Calculated properties

Crystal & Method & Work of separation (WoS) [J/m²] & Closest atomic contact across the interface [angstrom] & Contact potential V_c [eV] \\
\hline
ThTe(110) on top of cubic TaN(100), coincidence cell 2 & r2SCAN+rVV10 & 1.78 & 2.58 & -0.447 \\